Computed values

r²SCAN+rVV10 predicts that Fd-3m LaNi2(110) on Fm-3m Cu(110), fit 3 has an interface separation energy of 3.56 J/m^2, a smallest cross-interface atomic separation of 2.47 Å and a Φ(LaNi2) − Φ(Cu) of -1.83 eV. r²SCAN+rVV10 predicts that La(0001) [P63/mmc] deposited on CuAu3(111) [Pm-3m] has an interface separation energy of 2.93 J/m^2, a smallest cross-interface atomic separation of 2.81 Å and a Φ(La) − Φ(CuAu3) of -1.77 eV. r²SCAN+rVV10 gives ZnO2H2(101) [P212121] deposited on Al2O3(01-12) [R-3c], lattice match 2 an interface separation energy of 2.11 J/m^2, a smallest cross-interface atomic separation of 1.63 Å and a potential step due to the interface dipole of -0.754 eV. r²SCAN+rVV10 gives BeO(11-20) [P63mc] deposited on CuAlS2(101) [I-42d] an interface separation energy of 0.348 J/m^2, a smallest cross-interface atomic separation of 1.85 Å and a potential step due to the interface dipole of -2.12 eV.